Calculated properties

Crystal	Symmetry	Method	Remark	Result
Ag₂MgSiS₄	I-42m, #121	DFT (r2SCAN)	signs depend on the cell's orientation	ionic contribution to the Pockels coefficient r41 1.23 pm/V; ionic contribution to the Pockels coefficient r63 0.35 pm/V
half-Heusler DyNiBi	-	DFT (r2SCAN)	signs depend on the cell's orientation	ionic contribution to the Pockels coefficient r41 -0.75 pm/V
CaSn₃S₄	Pm, #6	r2SCAN and r2SCAN+rVV10	signs depend on the cell's orientation	ionic contribution to the Pockels coefficient r62 -8.92 pm/V; ionic contribution to the Pockels coefficient r11 -8.03 pm/V; ionic contribution to the Pockels coefficient r53 -3.50 pm/V; ionic contribution to the Pockels coefficient r21 -3.42 pm/V; ionic contribution to the Pockels coefficient r51 1.33 pm/V; ionic contribution to the Pockels coefficient r33 5.46 pm/V
ZnGa₂Se₃S	P1, #1	DFT (r2SCAN)	signs depend on the cell's orientation	ionic contribution to the Pockels coefficient r41 0.28 pm/V; ionic contribution to the Pockels coefficient r52 0.27 pm/V; ionic contribution to the Pockels coefficient r63 0.16 pm/V; ionic contribution to the Pockels coefficient r51 -0.19 pm/V; ionic contribution to the Pockels coefficient r43 0.14 pm/V; ionic contribution to the Pockels coefficient r23 0.08 pm/V
SrAl₂SiO₃N₂	P2₁2₁2₁, #19	DFT (r2SCAN)	signs depend on the cell's orientation	ionic contribution to the Pockels coefficient r52 0.30 pm/V; ionic contribution to the Pockels coefficient r41 -0.04 pm/V; ionic contribution to the Pockels coefficient r63 -0.11 pm/V
CoAl₃O₆	R3, #146	r2SCAN and r2SCAN+U	signs depend on the cell's orientation	ionic contribution to the Pockels coefficient r33 0.47 pm/V; ionic contribution to the Pockels coefficient r13 1.36 pm/V; ionic contribution to the Pockels coefficient r11 -0.02 pm/V; ionic contribution to the Pockels coefficient r22 -0.27 pm/V; ionic contribution to the Pockels coefficient r41 0.44 pm/V; ionic contribution to the Pockels coefficient r51 0.05 pm/V
CsAs4F13	I-4	DFT (r2SCAN)	signs depend on the cell's orientation	ionic contribution to the Pockels coefficient r63 -12.6 pm/V; ionic contribution to the Pockels coefficient r13 -12.0 pm/V; ionic contribution to the Pockels coefficient r51 -6.59 pm/V; ionic contribution to the Pockels coefficient r41 -1.44 pm/V
CaBiO₃	R3, #146	DFT (r2SCAN)	signs depend on the cell's orientation	ionic contribution to the Pockels coefficient r33 2.29 pm/V; ionic contribution to the Pockels coefficient r41 3.34 pm/V; ionic contribution to the Pockels coefficient r51 -2.01 pm/V; ionic contribution to the Pockels coefficient r13 -0.79 pm/V; ionic contribution to the Pockels coefficient r11 0.11 pm/V; ionic contribution to the Pockels coefficient r22 2.09 pm/V
Ba₄SbPO	I4mm, #107	r2SCAN and r2SCAN+rVV10	signs depend on the cell's orientation	ionic contribution to the Pockels coefficient r33 -2.95 pm/V; ionic contribution to the Pockels coefficient r51 3.69 pm/V; ionic contribution to the Pockels coefficient r13 2.32 pm/V